{"compound": "Li₅Ni₂NbO₈", "space_group": "#7", "method": "r2SCAN", "remark": "the magnetic order is undecided", "net magnetic moment [μB per formula unit]": 0.00}
{"compound": "Zr₁₀N₈H", "space_group": "#2", "method": "r2SCAN", "magnetic moment [μB per formula unit]": 0.00}
{"compound": "K₂P₂S₆", "space_group": "#71", "method": "r2SCAN", "total magnetic moment [μB/formula unit]": 0.00}
{"compound": "Ta₈VCrC₈", "space_group": "#83", "method": "r2SCAN", "remark": "another spin order may be lower", "magnetic moment [μB per formula unit]": 2.55}